Calculated properties

When the 121Sb Mössbauer effect in Ni3MgLa2Sb4 (space group P-4m2) is calculated with r2SCAN, the site-averaged isomer shift δIS (rel. to InSb) is 1.26 mm/s.